First-principles data

Crystal	Space group	Theory	Result
CuSe₂O₅	P2₁/c, monoclinic	r²SCAN+U	minimum Se–O interatomic distance 1.67 Å; minimum Cu–O interatomic distance 1.95 Å
Zr₂Mn₃Al	P6₃/mmc, hexagonal	r²SCAN	shortest Mn–Mn distance 2.55 Å; minimum Mn–Al interatomic distance 2.64 Å; minimum Zr–Mn interatomic distance 3.05 Å
CsKPuCl6	Cc	r²SCAN+U	minimum Pu–Cl interatomic distance 2.60 Å; minimum K–Cl interatomic distance 3.31 Å; minimum Cs–Cl interatomic distance 3.50 Å
Tl₂NpBr₂Cl₄	C2/m, monoclinic	r²SCAN+rVV10	minimum Np–Cl interatomic distance 2.60 Å; minimum Np–Br interatomic distance 2.76 Å; minimum Tl–Cl interatomic distance 3.28 Å
Sr₂Cu₄GeAs₃	P4̄m2, tetragonal	r²SCAN	minimum Cu–As interatomic distance 2.46 Å; minimum Cu–Ge interatomic distance 2.51 Å; minimum Sr–As interatomic distance 3.21 Å
LaCuZn	C2/m, monoclinic	r²SCAN	shortest Cu–Cu distance 2.61 Å; minimum Cu–Zn interatomic distance 2.61 Å; minimum La–Cu interatomic distance 2.94 Å
MnAu3Al	Cmcm	r²SCAN	minimum Au–Al interatomic distance 2.71 Å; minimum Mn–Au interatomic distance 2.73 Å
Na₅LiCo₂(CO₃)₂(PO₄)₂	P1, triclinic	r²SCAN+U	minimum C–O interatomic distance 1.28 Å; minimum P–O interatomic distance 1.53 Å; minimum Co–O interatomic distance 2.03 Å; minimum Li–O interatomic distance 2.04 Å; minimum Na–O interatomic distance 2.25 Å